Computed values

When YPtAs (P6_3/mmc, #194) is calculated with PBEsol with spin–orbit coupling, the temperature coefficient of resistivity at room temperature is 0.35 % per K, the ρ(77 K) is 11 μΩ-cm, the resistivity of a 8 nm nanowire along the most favorable of the three axes at room temperature is 55 μΩ-cm, the electronic mean free path λ at room temperature weighted by contribution to the current is 7.4 nm, the Drude scattering time τ at room temperature is 11 fs and the electronic thermal conductivity κe at room temperature estimated using the Wiedemann-Franz law is 14 W/m-K.